Crystal	Symmetry	Theory	Result
cubic SrMgAl4	F-43m, No. 216	PBEsol	unit cell volume (Z = 4) 504.4 Å³
As2SeOBr2	Pm	r2SCAN+D3(BJ)	unit cell volume 147.0 Å³; number of atoms in the cell 6
Hf2TiO6	P42/mnm	r²SCAN	cell volume V (Z = 2) 212.6 Å³; volume per atom 11.81 Å³
rhombohedral B2Ga2Al3As7	R3m, No. 160	r²SCAN	cell volume V (hexagonal axes) 852.1 Å³; number of formula units Z 3
tetragonal PtCuAl4	I422, No. 97	PET-MAD-S 1.6 (machine-learned potential)	unit-cell volume 184.0 Å³; number of atoms in the cell 12; volume per atom 15.33 Å³
triclinic Li4WO5	P-1, No. 2	HSE06	volume of the conventional unit cell 177.4 Å³; number of formula units Z 2
orthorhombic CoCuSi2	Pmn21, No. 31	PBEsol	cell volume 97.07 Å³; number of formula units Z 2; volume per atom 12.13 Å³
tetragonal LaGeSn	I-4m2, No. 119	PBE	volume of the conventional unit cell (12 atoms) 333.7 Å³; volume per atom 27.81 Å³